DFT results

1. CaGe [Cmcm]: r²SCAN plasma frequency 2.98 eV, root mean square (RMS) electron velocity on the Fermi surface 5.05 ×10⁵ m/s, product of electrical resistivity ρ and carrier mean free path λ 29.9 ×10⁻¹⁶ Ω m², minimum unscreened plasma frequency 2.09 eV, Drude plasma energy (maximum over directions) 3.65 eV, resistivity–mean free path product along the best axis 19.9 ×10⁻¹⁶ Ω m²
2. PbMgSi₂O₆ [C2/c]: r²SCAN hole mass 25° off the ab-plane normal 0.80 m_e, effective mass of holes in the [101̄] direction 3.0 m_e, mh* along b 10 m_e
3. BiInAsP [R3m], (1+1) SL: WC density of states N(E) averaged over approximately EF ± 0.4 eV 0.424 states/eV per atom
4. Y₂Ag₄Al₃ [Fmmm]: r²SCAN Y 4d orbital occupancy per atom 2.2, occupied Y 4d band center relative to the Fermi level -2.18 eV, Ag 4d orbital occupancy per atom 9.7, occupied Ag 4d band center relative to the Fermi level -5.31 eV, Al 3p orbital occupancy per atom 2.5, occupied Al 3p band center relative to the Fermi level -3.50 eV